Computed values

Within DFT-HSE06, Sb-for-Si substitution at the TiSi2(010)/Si(001) interface, TiSi2 in the C54 phase (1.35×10¹⁴ per cm²) (remark: an idealized interface; the same calculation in r2SCAN failed its lab check) is found to have a ΔSBH for electrons (doped − undoped) of -0.12 eV.
Within DFT-r2SCAN, Bi in place of Si at the interface of Y3Si5(0001) on Si(111) (1.3×10¹⁴ per cm²) (remark: the Fermi level reaches a band edge; a lone dopant may differ; an idealized interface; this method failed its lab check) is found to have a ΔSBH for electrons (doped − undoped) of -0.07 eV.